Calculated properties

ordered Sn0.125Si0.875 [P-4m2, tetragonal], -0.5% isotropic strain within the (001) plane; TPSS; ΔE vs. the undeformed cell: 0.556 meV per atom; average in-plane stress (tensile positive): -0.766 GPa